Computed values

According to r2SCAN meta-GGA, Cu3S2F2 (space group P2_1/c) has a plasma frequency of 0.99 eV, a rms Fermi velocity of 1.88 ×10⁵ m/s, a resistivity times mean free path of 103 ×10⁻¹⁶ Ω m², a lowest plasma frequency of 0.38 eV, a highest plasma frequency of 1.36 eV and a resistivity times mean free path along best axis of 58.7 ×10⁻¹⁶ Ω m². At the r2SCAN meta-GGA level, ScZr3Rh12 (space group P4/mmm) shows a shear modulus of 112 GPa, a Young's modulus of 287 GPa, a Poisson ratio of 0.29, a density of 10.7 g/cm³, a hydrostatic bulk modulus of 223 GPa and a universal anisotropy index of 0.51. At the SevenNet-0 (machine-learned potential) level, TaV2C2 (space group R-3m) shows a formation energy of -0.5 eV/atom. At the r2SCAN meta-GGA level, Sr2Tc2Ge2N (space group C2/m) shows a resistivity times mean free path along worst axis of 54.5 ×10⁻¹⁶ Ω m². At the r2SCAN meta-GGA level, CaPdAl4 (space group Cmcm) shows an interband ε2 (3 eV) of 14 and an interband ε2 (5 eV) of 5.3. According to r2SCAN+rVV10 with HSE06 band edges, a film of Ia-3 Dy2O3 (110) on F-43m ZnS (110) (remark: 4f levels left out) has a valence offset (film less substrate) of -1.53 eV and a conduction offset (film less substrate) of 0.559 eV. According to r2SCAN meta-GGA, ScNi2Ge2 (space group P4/nmm) has a volume of 15 Å³/atom. According to r2SCAN+rVV10, Li2InSbBr6 (space group R-3) has a field gradient's asymmetry (Sb) of 0.00, a quadrupole coupling size (Sb) of 17.3 MHz, a highest NQR line (Sb) of 5.19 MHz, a field gradient Vzz (Br) of 21.6 ×10²¹ V/m², a field gradient's asymmetry (Br) of 0.19 and a quadrupole coupling size (Br) of 161 MHz. At the r2SCAN meta-GGA level, Ba4Zr3PbO12 (space group Im-3m) (-0.8% uniaxial strain along [111]) (remark: without LO-TO splitting) shows a highest zone-center phonon frequency of 765 cm-1. According to r2SCAN meta-GGA, the (001) surface of Ni19Ge12 (space group C2) (ending in 3 Ni over Ni2Ge3, 3 Ni, Ni2Ge3, 3 Ni and Ni2Ge3) has a work function of 4.4 eV. At the r2SCAN meta-GGA level, weberite-type Gd3NbO7 (space group Cmcm) shows a formation energy of -3.6 eV/atom. According to r2SCAN meta-GGA, ordered Hf0.2Zr0.8 (space group Imma) has a shear modulus of 45.6 GPa, a Young's modulus of 119 GPa, a Poisson ratio of 0.30, a density of 7.84 g/cm³, a hydrostatic bulk modulus of 98.1 GPa and a universal anisotropy index of 0.92.